Task: estimate the r2SCAN meta-GGA result for the (100) surface plane of monoclinic barium tellurate (BaTeO₄) in P2₁/c (top layer O, then Ba).
Answer: surface formation energy 0.71 J/m²

Q: What does r2SCAN meta-GGA give for the triclinic Sr₈Zr₇RuO₂₄ (201̄) surface in P1̄?
A: The surface formation energy is 1.26 J/m².

Q: What does r²SCAN+SOC give for the cubic MgPtAgGa (110) surface in F4̄3m (11.1 Å thick layer) (remark: doubtful: it includes the strain energy of another functional's geometry)?
A: The surface formation energy is 0.93 J/m².

Task: estimate the r²SCAN+rVV10 result for the orthorhombic SmIrSb (101) surface in Pnma.
Answer: surface formation energy 1.36 J/m²

Q: What does r2SCAN meta-GGA give for the FeB-type YPt (100) surface in Pnma (top layer Pt, then Y)?
A: The surface formation energy is 1.34 J/m².

Q: What does r2SCAN meta-GGA give for the orthorhombic CoPd₅SiB (011) surface in Pmc2₁?
A: The surface formation energy is 1.52 J/m².

Q: What does r²SCAN+SOC give for the (010) surface of Sc3TaNb2C6 in C2/m (14.3 Å film) (remark: doubtful: it includes the strain energy of another functional's geometry)?
A: The surface formation energy is 3.12 J/m².

Q: What does r2SCAN meta-GGA give for the M'-type gadolinium tantalate (001) surface (top layer O, then O and GdTa)?
A: The surface formation energy is 1.21 J/m².